DFT results

crystal	space group	system	functional	remark	result
Na$_{3}$Tm$_{2}$InSe$_{6}$	C2/m	tin at the indium position (Sn$_\text{In}$)	r²SCAN+rVV10 with HSE06 band edges	-	zero phonon line (hole capture at charge 0) 1.13 eV; relaxation energy (hole capture at charge 0) 0.39 eV; mean phonon energy (hole capture at charge 0) 20 meV; lower bound on the Huang Rhys factor (hole capture at charge 0) 19.9; classical barrier to nonradiative capture (hole capture at charge 0) 0.36 eV; emission peak if radiative (hole capture at charge 0) 0.75 eV
HfI$_{4}$	C2/c	lithium interstitial defect (Li$_\text{i}$)	r²SCAN+rVV10 with HSE06 band edges	further charges may be stable	zero phonon line (hole capture at charge 0) 2.13 eV; relaxation energy (hole capture at charge 0) 0.53 eV; mean phonon energy (hole capture at charge 0) 14 meV; lower bound on the Huang Rhys factor (hole capture at charge 0) 38.2; classical barrier to nonradiative capture (hole capture at charge 0) 1.19 eV; emission peak if radiative (hole capture at charge 0) 1.59 eV
LaV3O9	P21/m	interstitial H	r²SCAN with HSE06 band edges	-	zero phonon line (hole capture at charge 0) 2.45 eV; relaxation energy (hole capture at charge 0) 0.67 eV; mean phonon energy (hole capture at charge 0) 111 meV; classical barrier to nonradiative capture (hole capture at charge 0) 1.17 eV; emission peak if radiative (hole capture at charge 0) 1.77 eV; emission width at 300 K (hole capture at charge 0) 0.65 eV
La$_{2}$Si$_{2}$O$_{7}$	C2/m	zirconium at the lanthanum position (Zr$_\text{La}$)	r²SCAN with HSE06 band edges	further charges may be stable	zero phonon line (hole capture at charge 0) 5.22 eV; mean phonon energy (hole capture at charge 0) 73 meV; emission peak if radiative (hole capture at charge 0) 4.03 eV
alpha-Bi$_{2}$Mo$_{3}$O$_{12}$	-	manganese at the molybdenum position (Mn$_\text{Mo}$), atomic position 4e: 0.26, 0.13, 0.8	r²SCAN with HSE06 band edges	-	zero phonon line (electron capture at charge 0) 2.12 eV; relaxation energy (electron capture at charge 0) 0.89 eV; mean phonon energy (electron capture at charge 0) 70 meV; emission peak if radiative (electron capture at charge 0) 1.23 eV; emission width at 300 K (electron capture at charge 0) 0.63 eV
KTbS$_{2}$	R$\bar{3}$m	vacant terbium site (Va$_\text{Tb}$)	r²SCAN+rVV10 with HSE06 band edges	further charges may be stable	zero phonon line (electron capture at charge -2) 1.58 eV; relaxation energy (electron capture at charge -2) 0.59 eV; mean phonon energy (electron capture at charge -2) 23 meV; lower bound on the Huang Rhys factor (electron capture at charge -2) 25.5; classical barrier to nonradiative capture (electron capture at charge -2) 0.42 eV; emission peak if radiative (electron capture at charge -2) 0.99 eV
Sr$_{3}$Al$_{2}$P$_{4}$	C2/c	phosphorus self-interstitial (P$_\text{i}$)	r²SCAN with HSE06 band edges	-	zero phonon line (electron capture at charge 0) 1.03 eV; relaxation energy (electron capture at charge 0) 0.42 eV; emission peak if radiative (electron capture at charge 0) 0.60 eV; emission width at 300 K (electron capture at charge 0) 0.38 eV
InAsS$_{3}$	Pnma	iron at the arsenic position (Fe$_\text{As}$)	r²SCAN+rVV10 with HSE06 band edges	-	zero phonon line (electron capture at charge +1) 1.03 eV; relaxation energy (electron capture at charge +1) 0.56 eV; mean phonon energy (electron capture at charge +1) 32 meV; classical barrier to nonradiative capture (electron capture at charge +1) 0.10 eV; emission peak if radiative (electron capture at charge +1) 0.47 eV; emission width at 300 K (electron capture at charge +1) 0.42 eV
Li$_{4}$TaNb$_{3}$O$_{12}$	R3	vacant oxygen site (Va$_\text{O}$), 9b site (0.01, 0.38, 0.47)	HSE06	further charges may be stable	zero phonon line (hole capture at charge +1) 4.12 eV; relaxation energy (hole capture at charge +1) 1.11 eV; mean phonon energy (hole capture at charge +1) 72 meV; lower bound on the Huang Rhys factor (hole capture at charge +1) 15.3; classical barrier to nonradiative capture (hole capture at charge +1) 2.05 eV; emission peak if radiative (hole capture at charge +1) 3.01 eV
columbite MgNb$_{2}$O$_{6}$	-	nitrogen at the oxygen position (N$_\text{O}$), on the 8d position, fractional coordinates 0.24, 0.38, 0.42	HSE06	further charges may be stable	zero phonon line (electron capture at charge 0) 3.23 eV; relaxation energy (electron capture at charge 0) 1.14 eV; mean phonon energy (electron capture at charge 0) 61 meV; lower bound on the Huang Rhys factor (electron capture at charge 0) 18.8; classical barrier to nonradiative capture (electron capture at charge 0) 0.96 eV; emission peak if radiative (electron capture at charge 0) 2.09 eV
beta-GaSe	P6$_{3}$/mmc	chlorine at the selenium position (Cl$_\text{Se}$)	r²SCAN+rVV10 with HSE06 band edges	-	zero phonon line (hole capture at charge -1) 1.07 eV; relaxation energy (hole capture at charge -1) 0.65 eV; mean phonon energy (hole capture at charge -1) 15 meV; lower bound on the Huang Rhys factor (hole capture at charge -1) 44.4; classical barrier to nonradiative capture (hole capture at charge -1) 0.07 eV
ordered inverse spinel Zn$_{2}$SnO$_{4}$	P4$_{1}$22	zinc-on-tin antisite (Zn$_\text{Sn}$)	r²SCAN with HSE06 band edges	further charges may be stable	zero phonon line (hole capture at charge -2) 1.95 eV; relaxation energy (hole capture at charge -2) 0.48 eV; mean phonon energy (hole capture at charge -2) 49 meV; lower bound on the Huang Rhys factor (hole capture at charge -2) 9.9; classical barrier to nonradiative capture (hole capture at charge -2) 1.12 eV; emission peak if radiative (hole capture at charge -2) 1.47 eV
cubic ZnS	-	vacant sulfur site (Va$_\text{S}$)	r²SCAN with HSE06 band edges	-	zero phonon line (hole capture at charge +1) 1.99 eV; relaxation energy (hole capture at charge +1) 1.19 eV; mean phonon energy (hole capture at charge +1) 17 meV; lower bound on the Huang Rhys factor (hole capture at charge +1) 71.7; classical barrier to nonradiative capture (hole capture at charge +1) 0.13 eV; emission peak if radiative (hole capture at charge +1) 0.80 eV
wurtzite GaN	-	silicon at the nitrogen position (Si$_\text{N}$)	HSE06	-	zero phonon line (hole capture at charge -1) 1.80 eV; mean phonon energy (hole capture at charge -1) 65 meV
GaAl$_{7}$O$_{12}$	R$\bar{3}$	chlorine at the oxygen position (Cl$_\text{O}$), 18f lattice site located at 0.0, 0.16, 0.25	r²SCAN with HSE06 band edges	-	zero phonon line (hole capture at charge 0) 5.82 eV; relaxation energy (hole capture at charge 0) 1.73 eV; mean phonon energy (hole capture at charge 0) 72 meV; lower bound on the Huang Rhys factor (hole capture at charge 0) 24.1; classical barrier to nonradiative capture (hole capture at charge 0) 2.43 eV; emission peak if radiative (hole capture at charge 0) 4.10 eV
La$_{2}$Zr$_{2}$O$_{7}$ pyrochlore	-	vacant oxygen site (Va$_\text{O}$), 48f lattice site located at 0.42, 0.12, 0.12	r²SCAN with HSE06 band edges	further charges may be stable	zero phonon line (hole capture at charge +1) 3.69 eV; mean phonon energy (hole capture at charge +1) 53 meV; emission peak if radiative (hole capture at charge +1) 2.66 eV